Q: What does MACE-MPA-0+D3(BJ) (machine-learned potential) give for BeBr$_{2}$ in Ibam?
A: The cell volume V is 322.1 Å³ and the number of atoms in the cell is 12.

Task: estimate the r2SCAN meta-GGA result for TaNb$_{2}$Mn$_{3}$ in I4/mmm.
Answer: cell volume V (Z = 4) 340.2 Å³ and volume per atom 14.17 Å³

Task: estimate the r2SCAN meta-GGA result for LiAu$_{2}$ZnAl in P3m1.
Answer: cell volume V (5 atoms) 84.56 Å³ and volume per atom 16.91 Å³

Q: What does HSE06 hybrid DFT give for Cs$_{2}$KMoI$_{6}$ in Fm$\bar{3}$m?
A: The cell volume V is 1883 Å³ and the number of formula units Z is 4.

Task: estimate the r2SCAN+U+rVV10 result for Rb2WBr4Cl2 in C2/m.
Answer: cell volume V 549.2 Å³ and number of formula units Z 2

Task: estimate the DFT (PBEsol) result for La$_{2}$H$_{5}$ in I4$_{1}$/amd.
Answer: cell volume V (28 atoms) 340.9 Å³

Q: What does vdW-DF2 give for Ba$_{2}$LuAsO$_{6}$ in Fm$\bar{3}$m?
A: The cell volume V (40 atoms) is 586.1 Å³.

Q: What does r2SCAN meta-GGA give for In$_{2}$GaAlAs$_{4}$ in P3m1?
A: The cell volume V is 204.8 Å³ and the number of formula units Z is 1.

Task: estimate the SevenNet-l3i5 (machine-learned potential) result for PtNi$_{3}$GeSi$_{3}$ in Pm.
Answer: cell volume V (Z = 1) 106.4 Å³ and volume per atom 13.30 Å³

Task: estimate the DFT-LDA result for GaAl$_{2}$PAs$_{2}$ in Imm2.
Answer: cell volume V (Z = 2) 258.9 Å³

Task: estimate the MACE-MPA-0 (machine-learned potential) result for Zr$_{2}$GeSiO$_{8}$ in P3m1.
Answer: cell volume V 295.3 Å³ and number of atoms in the cell 12

Task: estimate the HSE06 hybrid DFT result for InGaB$_{2}$As$_{3}$Sb in Cm.
Answer: cell volume V 322.3 Å³ and number of atoms in the cell 16

Q: What does PBE+D3 give for NaLiHSiB3O8 in P21/c?
A: The cell volume V is 596.4 Å³ and the number of formula units Z is 4.

Task: estimate the BEEF-vdW result for Rb$_{2}$SiH$_{5}$F in I4mm.
Answer: cell volume V 298.3 Å³, number of atoms in the cell 18 and volume per atom 16.57 Å³

Task: estimate the r2SCAN meta-GGA result for LaF$_{3}$ in P6$_{3}$/mmc.
Answer: cell volume V 110.0 Å³, number of formula units Z 2 and volume per atom 13.75 Å³

Q: What does r2SCAN+rVV10 give for PdAl$_{2}$S$_{4}$ in I4/m?
A: The cell volume V is 283.1 Å³ and the number of formula units Z is 2.

Task: estimate the r2SCAN+D4 result for Y$_{2}$Hg$_{9}$Ge$_{4}$F$_{24}$ in P$\bar{3}$.
Answer: cell volume V (39 atoms) 642.7 Å³

Q: What does HSE06 hybrid DFT give for chalcopyrite AgAlSe$_{2}$ in I$\bar{4}$2d?
A: The cell volume V is 395.5 Å³ and the number of formula units Z is 4.

Task: estimate the r2SCAN meta-GGA result for PuCl$_{3}$ in P6$_{3}$/m.
Answer: cell volume V (Z = 2) 202.6 Å³ and volume per atom 25.32 Å³

Q: What does DFT (PBEsol) give for Ga$_{3}$Al$_{2}$P$_{4}$Sb in Imm2?
A: The cell volume V is 435.7 Å³ and the number of formula units Z is 2.

Task: estimate the r2SCAN meta-GGA result for TlAlO2 in Fd-3m.
Answer: cell volume V 511.4 Å³ and number of atoms in the cell 32

Q: What does rev-vdW-DF2 give for NbInSe₂Te₂ in P6̄m2?
A: The cell volume V is 153.1 Å³ and the number of atoms in the cell is 6.

Q: What does PBEsol+D3 give for Cd$_{2}$AsI in R3m?
A: The cell volume V (hexagonal axes, 12 atoms) is 374.3 Å³.

Task: estimate the r2SCAN meta-GGA result for LiNbF$_{6}$ in R$\bar{3}$.
Answer: cell volume V (hexagonal axes) 319.0 Å³ and number of formula units Z 3

Task: estimate the HSE12 result for Ti$_{3}$AuAl$_{2}$ in P4/mmm.
Answer: cell volume V 96.79 Å³, number of atoms in the cell 6 and volume per atom 16.13 Å³

Q: What does r2SCAN meta-GGA give for Ti$_{3}$Sn$_{7}$O$_{20}$ in Cmmm?
A: The cell volume V is 696.0 Å³ and the number of atoms in the cell is 60.

Task: estimate the DFT-LDA result for BaZn$_{2}$GeGa in I4mm.
Answer: cell volume V (Z = 2) 202.6 Å³

Task: estimate the PET-MAD-S 1.6 (machine-learned potential) result for In$_{2}$AlSbAs$_{2}$ in P3m1.
Answer: cell volume V 170.9 Å³, number of formula units Z 1 and volume per atom 28.48 Å³

Task: estimate the rVV10 result for C$_{4}$H$_{20}$B$_{4}$Cl$_{2}$P$_{2}$O$_{6}$ in P$\bar{1}$.
Answer: cell volume V 381.6 Å³ and number of formula units Z 1

Q: What does r2SCAN meta-GGA give for RbInSe$_{2}$ in I$\bar{4}$2d?
A: The cell volume V (Z = 4) is 548.3 Å³.

Q: What does DFT (PBEsol) give for In2GaAs3 in I-4m2?
A: The cell volume V (12 atoms) is 315.9 Å³.

Q: What does DFT (PBEsol) give for ordered Hf$_{0.5}$Zr$_{2.5}$In$_{4}$ in Cmmm?
A: The cell volume V is 644.7 Å³ and the number of atoms in the cell is 28.